Calculated properties

* Ag3SnSb (P2_1/m): DFT (r2SCAN) CIE L* 88, colour parameter a* 0.00, colour coordinate b* 4, C* (CIELAB color) 4
* SrIn2SnO6, thin film exposing the (11-20) face, film thickness ~11 Å, plane indexed on the ordered lattice: DFT (r2SCAN) calculated band gap E_g 2.37 eV
* YAlSe3 (101) surface (Pm): r²SCAN+rVV10 surface energy γ 0.52 J/m^2
* film of BaNbO3(100) on magnesium oxide (100): r²SCAN+rVV10 with HSE06 band edges (remark: this method failed a lab check: a barrier's change between two metals on one substrate) Schottky barrier to the conduction band 2.69 eV, Schottky barrier to the valence band 4.00 eV